Computed values

hexagonal Nb3B2S [No. 194] was studied in r2SCAN, where its avg. Bader vol. (Nb) equals 12.6 Å^3, its avg. Bader vol. (B) equals 12.3 Å^3 and its avg. Bader vol. (S) equals 18.7 Å^3. Within r2SCAN, monoclinic La-Ni-Cu compound LaNiCu [No. 12] is found to have an avg. Bader vol. (La) of 22.5 Å^3, an avg. Bader vol. (Ni) of 16.9 Å^3 and an avg. Bader vol. (Cu) of 17.7 Å^3. Within r²SCAN+rVV10, Y8GeP3Te3 [R-3m] is found to have an avg. Bader vol. (Y) of 19.0 Å^3, an avg. Bader vol. (Ge) of 33.9 Å^3, an avg. Bader vol. (P) of 32.4 Å^3 and an avg. Bader vol. (Te) of 40.6 Å^3. orthorhombic La-Pt-In compound La2Pt4In3 [No. 64] was studied in r2SCAN, where its avg. Bader vol. (La) equals 21.3 Å^3, its avg. Bader vol. (Pt) equals 24.2 Å^3 and its avg. Bader vol. (In) equals 18.2 Å^3. tetragonal Mn-Fe-Zn-Ga compound MnFeZnGa [No. 119] was studied in r2SCAN, where its avg. Bader vol. (Mn) equals 11.9 Å^3, its avg. Bader vol. (Fe) equals 12.8 Å^3, its avg. Bader vol. (Zn) equals 13.0 Å^3 and its avg. Bader vol. (Ga) equals 14.5 Å^3. Ca11GaSb9 [Iba2] was studied in r²SCAN+rVV10, where its avg. Bader vol. (Ca) equals 15.4 Å^3, its avg. Bader vol. (Ga) equals 21.2 Å^3 and its avg. Bader vol. (Sb) equals 46.8 Å^3. Within r2SCAN, V2As [Cmce] is found to have an avg. Bader vol. (V) of 11.4 Å^3 and an avg. Bader vol. (As) of 20.9 Å^3. Within r2SCAN, NaCuZrSe2S [Cmcm] is found to have an avg. Bader vol. (Na) of 10.0 Å^3, an avg. Bader vol. (Cu) of 13.0 Å^3, an avg. Bader vol. (Zr) of 13.1 Å^3, an avg. Bader vol. (Se) of 32.1 Å^3 and an avg. Bader vol. (S) of 26.1 Å^3. Within r2SCAN, monoclinic Sr-Ca-Mg compound Sr8CaMg2 [No. 12] is found to have an avg. Bader vol. (Sr) of 37.0 Å^3, an avg. Bader vol. (Ca) of 81.8 Å^3 and an avg. Bader vol. (Mg) of 75.8 Å^3. monoclinic Ag-Au-Zn compound Ag6AuZn2 [No. 12] was studied in r2SCAN, where its avg. Bader vol. (Ag) equals 17.4 Å^3, its avg. Bader vol. (Au) equals 20.1 Å^3 and its avg. Bader vol. (Zn) equals 12.6 Å^3. Within r2SCAN, orthorhombic Hf-Co compound Hf2Co3 [No. 64] is found to have an avg. Bader vol. (Hf) of 14.2 Å^3 and an avg. Bader vol. (Co) of 15.3 Å^3. tetragonal lanthanum iridium palladium phosphide (LaIrPdP2) [No. 129] was studied in r2SCAN, where its avg. Bader vol. (La) equals 19.7 Å^3, its avg. Bader vol. (Ir) equals 18.7 Å^3, its avg. Bader vol. (Pd) equals 17.6 Å^3 and its avg. Bader vol. (P) equals 15.9 Å^3. Within r2SCAN, orthorhombic potassium mercury rhodium fluoride (KHgRhF6) [No. 74] is found to have an avg. Bader vol. (K) of 24.1 Å^3, an avg. Bader vol. (Hg) of 18.6 Å^3, an avg. Bader vol. (Rh) of 12.1 Å^3 and an avg. Bader vol. (F) of 15.4 Å^3. Within r²SCAN+U, monoclinic magnesium zinc vanadium oxide (Mg3ZnV8O16) [No. 5] is found to have an avg. Bader vol. (Mg) of 5.2 Å^3, an avg. Bader vol. (Zn) of 10.8 Å^3, an avg. Bader vol. (V) of 7.8 Å^3 and an avg. Bader vol. (O) of 13.1 Å^3. ScMg2Au2Zn2 [R-3m] was studied in r2SCAN, where its avg. Bader vol. (Sc) equals 11.4 Å^3, its avg. Bader vol. (Mg) equals 7.0 Å^3, its avg. Bader vol. (Au) equals 33.5 Å^3 and its avg. Bader vol. (Zn) equals 17.2 Å^3. rhombohedral Ba-Pd-Pt compound Ba3Pd8Pt [No. 166] was studied in r2SCAN, where its avg. Bader vol. (Ba) equals 23.0 Å^3, its avg. Bader vol. (Pd) equals 19.1 Å^3 and its avg. Bader vol. (Pt) equals 22.2 Å^3. monoclinic La4CNF2 [No. 10] was studied in r2SCAN, where its avg. Bader vol. (La) equals 22.7 Å^3, its avg. Bader vol. (C) equals 18.1 Å^3, its avg. Bader vol. (N) equals 15.3 Å^3 and its avg. Bader vol. (F) equals 13.6 Å^3. SrBi2F8 [C2/m] was studied in r2SCAN, where its avg. Bader vol. (Sr) equals 16.9 Å^3, its avg. Bader vol. (Bi) equals 15.9 Å^3 and its avg. Bader vol. (F) equals 13.6 Å^3. hexagonal thulium ruthenium boride (TmRu3B2) [No. 191] was studied in r2SCAN, where its avg. Bader vol. (Tm) equals 14.2 Å^3, its avg. Bader vol. (Ru) equals 15.8 Å^3 and its avg. Bader vol. (B) equals 7.9 Å^3. tetragonal magnesium iron ruthenium phosphide (MgFeRuP2) [No. 119] was studied in r2SCAN, where its avg. Bader vol. (Mg) equals 6.0 Å^3, its avg. Bader vol. (Fe) equals 12.3 Å^3, its avg. Bader vol. (Ru) equals 17.7 Å^3 and its avg. Bader vol. (P) equals 16.8 Å^3. tetragonal yttrium cobalt germanide (YCo2Ge2) [No. 129] was studied in r2SCAN, where its avg. Bader vol. (Y) equals 14.8 Å^3, its avg. Bader vol. (Co) equals 14.4 Å^3 and its avg. Bader vol. (Ge) equals 17.6 Å^3. Within r2SCAN, monoclinic francium rhodium fluoride (FrRhF4) [No. 15] is found to have an avg. Bader vol. (Fr) of 34.7 Å^3, an avg. Bader vol. (Rh) of 12.3 Å^3 and an avg. Bader vol. (F) of 13.8 Å^3. Within r2SCAN, monoclinic calcium yttrium rhodium oxide (Ca2YRhO6) [No. 14] is found to have an avg. Bader vol. (Ca) of 11.8 Å^3, an avg. Bader vol. (Y) of 11.9 Å^3, an avg. Bader vol. (Rh) of 10.1 Å^3 and an avg. Bader vol. (O) of 13.5 Å^3. orthorhombic Cu2GeTe2Se [No. 44] was studied in r²SCAN+rVV10, where its avg. Bader vol. (Cu) equals 16.1 Å^3, its avg. Bader vol. (Ge) equals 20.0 Å^3, its avg. Bader vol. (Te) equals 33.8 Å^3 and its avg. Bader vol. (Se) equals 27.9 Å^3.